Calculated properties

At the r²SCAN level, Hf2Pd4Au3 in C2/m shows an unscreened free-carrier plasma energy ħω_p of 3.69 eV, a lowest principal unscreened plasma frequency of 3.21 eV, a lowest plasmon energy of 12.05 eV, a solar-weighted absorptance of an optically thick sample of 48 %, a T_vis of a 10 nm film of 21 % and a hyperbolic bandwidth of 0.00 eV. At the r²SCAN level, CuCo2FeCr8S16 in R3m shows a VB effective density of states at room temperature of 2.4e+19 cm⁻³, an E(VB) − E(VB−1) in the spin channel of the valence-band maximum of 0.00 eV and a splitting between the highest spin-up and highest spin-down valence states of 0.12 eV. According to r2SCAN + SOC, p-type transport in orthorhombic Al1 O4 Ta1 in Pnc2, no. 30 has a Seebeck coefficient at 900 K and a carrier concentration of 1e+18 cm⁻³ of 772 μV K⁻¹, a Seebeck coefficient at 900 K and a carrier concentration of 1e+19 cm⁻³ of 574 μV K⁻¹, a Seebeck coefficient at 900 K and a carrier concentration of 1e+20 cm⁻³ of 377 μV K⁻¹ and a Seebeck coefficient at 900 K and a carrier concentration of 1e+21 cm⁻³ of 188 μV K⁻¹. According to r2SCAN+U shifted to the HSE06 gap, Ni3Sb4O6F6 in I-43m has a zero-frequency electronic refractive index of 1.90, an electronic contribution to the dielectric constant of 3.60, a refractive index at a wavelength of 589 nm of 1.94, an Abbe's number of 29, a photon energy hν at the 1 per micron onset of direct absorption of 4.57 eV and a computed absorption onset relative to the band gap of 0.26 eV. According to r2SCAN+rVV10 with HSE06 band edges, F-43m BeSe(110) on Fd-3m ZnRh2O4(110) has a VBM of BeSe relative to ZnRh2O4 of 0.799 eV and a CBM of BeSe relative to ZnRh2O4 of 1.20 eV. At the r²SCAN level, tetragonal Ca4 S5 Y1 in I4/mmm, no. 139 shows a Ca-3d N(EF) per eV per Ca atom of 0.13, an Y-4d N(EF) per eV per Y atom of 0.81 and a S-3p N(EF) per eV per S atom of 0.024. According to r2SCAN shifted to the HSE06 gap, tetragonal N2 Sr1 Ti1 in P4/nmm, no. 129 has a zero-frequency electronic refractive index of 2.59, an electronic contribution to the dielectric constant of 6.70, a refractive index at a wavelength of 589 nm of 2.89, a long-wavelength birefringence of 0.074, a birefringence (λ = 589 nm) of 0.140 and a photon energy hν at the 1 per micron onset of direct absorption of 1.96 eV. At the r²SCAN level, Pt2Ag2Au3 in C2/m shows a D(EF) with spin-orbit interaction of 0.36 per eV per atom. According to r²SCAN, orthorhombic Ga3 Ti2 V1 in Immm, no. 71 has a C11 of 189 GPa, a C12 of 108 GPa, a C13 of 51.8 GPa, a C22 of 198 GPa, a C23 of 59.0 GPa and a C33 of 256 GPa. According to r²SCAN, tetragonal Nb1 Pt3 in I4/mmm, no. 139 (ε_biax = +1.2% in the (001) plane) has an average electron speed at the Fermi level of 4.763 10⁵ m/s, an energy relative to the unstrained structure of 4.274 meV/atom and a mean biaxial stress (tension positive) of 3.859 GPa. At the r2SCAN shifted to the HSE06 gap level, orthorhombic Cd1 Mg1 O2 in Pmmn, no. 59 shows a n (E ∥ a, λ = 589 nm) of 1.99, a nb(589 nm) of 2.08 and a RI at 589 nm (along c) of 2.07. At the r²SCAN level, a (11-26) slab of hexagonal B6 Hf2 Zr1 in P6/mmm, no. 191 shows a workfunction of 3.88 eV.